AuAlS₂ [#72]; r2SCAN+D3(BJ); volume of the unit cell 339.7 Å³; number of atoms in the cell 16; volume per atom 21.23 Å³
ordered Ta₀.₅Nb₀.₅Mo [#10]; WC; unit cell volume 65.86 Å³; number of atoms in the cell 4